DFT results

- BaCaPd [P2_1/m], in the unit cell of BaCaNi: r2SCAN DOS within ~0.2 eV of E_F 0.452 states/eV per atom
- ZrTaSe3Te [P3m1], pressurized to 4 GPa: r2SCAN+rVV10 DOS within ~0.2 eV of E_F 0.619 states/eV per atom
- PtPb2 [Fm-3m], in the unit cell of PtIn2: r2SCAN DOS within ~0.2 eV of E_F 0.365 states/eV per atom, mean carrier speed at the Fermi energy 9.997 10⁵ m/s
- Zr2Ti3Ir [R-3m]: LDA (VWN) DOS within ~0.2 eV of E_F 1.119 states/eV per atom
- PtCu3Al3 [R3m]: HSE06 DOS within ~0.2 eV of E_F 0.248 states/eV per atom
- (110) TiTaNbIr surface [F-43m], 6.7 Å slab: PBEsol DOS within ~0.2 eV of E_F 1.177 states/eV per atom
- CaYCu2Ga4 [Amm2]: r2SCAN DOS within ~0.2 eV of E_F 0.272 states/eV per atom
- Cr5W2 [I4/mmm]: revTPSS DOS within ~0.2 eV of E_F 0.689 states/eV per atom
- NbTiSi [P-62m]: r2SCAN DOS within ~0.2 eV of E_F 0.751 states/eV per atom
- Ba4SiP [P4/mmm]: HSE06 DOS within ~0.2 eV of E_F 0.553 states/eV per atom, G_VRH 12.72 GPa, aggregate Young's modulus Y (VRH) 33.06 GPa, C11 44.10 GPa, C12 25.64 GPa, C13 12.76 GPa
- BaCdAl [I4/mmm], on the lattice of BaMgAl: r2SCAN+SOC DOS within ~0.2 eV of E_F 0.608 states/eV per atom
- CoMgGe [P4/nmm], in the unit cell of CoGaGe: r2SCAN DOS within ~0.2 eV of E_F 0.397 states/eV per atom, spin polarization near the Fermi level 37.00 %, largest atomic spin magnetic moment 0.568 μB
- TaNbCo3Ag [R3m], in the unit cell of TaNbCo3Cu: LDA DOS within ~0.2 eV of E_F 1.018 states/eV per atom
- full-Heusler MnFe2Si, uniaxially strained by +0.75% along [001]: PBEsol DOS within ~0.2 eV of E_F 0.985 states/eV per atom, mean carrier speed at the Fermi energy 1.339 10⁵ m/s, spin polarization near the Fermi level 98.05 %, largest atomic spin magnetic moment 2.409 μB, E_strained − E_unstrained -0.016 meV per atom, uniaxial normal stress (compression negative) 0.231 GPa
- MgHfIrRh [F-43m]: PBEsol DOS within ~0.2 eV of E_F 0.223 states/eV per atom, mean carrier speed at the Fermi energy 4.216 10⁵ m/s, G_VRH 77.11 GPa, aggregate Young's modulus Y (VRH) 203.4 GPa, C11 259.1 GPa, C12 150.8 GPa
- Sc2Pd2HgAu [Amm2]: PBEsol DOS within ~0.2 eV of E_F 0.451 states/eV per atom, G_VRH 47.04 GPa, aggregate Young's modulus Y (VRH) 125.9 GPa, Poisson's ratio (Voigt–Reuss–Hill average) 0.339, polycrystalline P-wave velocity 4.171 km/s, speed of sound (shear waves, polycrystal) 2.061 km/s